Within revPBE0, MgZn<sub>2</sub>CdTe<sub>4</sub> in Pm, monoclinic (remark: without LO-TO splitting) is found to have a highest phonon wavenumber at q = 0 (without LO–TO splitting) of 255 cm^-1.
amorphous silicon lanthanum scandium oxynitride (La/(Si+La+Sc) = 0.29, Sc/(Si+La+Sc) = 0.22, N/(N+O) = 0.12) was studied in hybrid DFT (HSE06) (remark: a learned potential made the glass), where its theoretical bandgap with tail states equals 4.930 eV.
V6PdPt in Pm-3 (1 + 1 superlattice) was studied in PET-OMAD-S (machine-learned potential), where its heat of formation equals -0.31 eV atom⁻¹.
Within r2SCAN+rVV10 with HSE06 band edges, monolayer PdS2 on NbN(100) (remark: the sheet didn't stay whole; this method failed a lab check: a barrier's change between two contacts, against spectra) is found to have an n-SBH of 0.871 eV and a p-SBH of 1.37 eV.
Within r2SCAN+rVV10 with HSE06 band edges, a substitutional Li impurity at the Mg site (LiMg) in B3 magnesium telluride (remark: further charges may be stable) is found to have a full width at half maximum of the emission band at 300 K for electron capture at charge 0 of 0.42 eV.
PdPtSi<sub>2</sub> in Pmc2<sub>1</sub>, orthorhombic was studied in BEEF-vdW, where its heat of formation equals -0.52 eV atom⁻¹.
Sr3Pb3SnS8 in R-3m was studied in r2SCAN+rVV10, where its m<sub>n</sub>* parallel to the (001) plane equals 0.43 mₑ and its electron mass parallel to the c-axis equals 0.68 mₑ.
Within DFT (r2SCAN), YbPtGe2 in Immm is found to have a plasma frequency of 2.77 eV, an rms electron group velocity at E<sub>F</sub> of 3.28 ×10⁵ m/s, a bulk resistivity × electron mean free path of 23.0 ×10⁻¹⁶ Ω m², a smallest principal plasma frequency of 2.03 eV, a maximum plasma frequency of 3.74 eV and a resistivity–mean free path product along the best axis of 13.5 ×10⁻¹⁶ Ω m².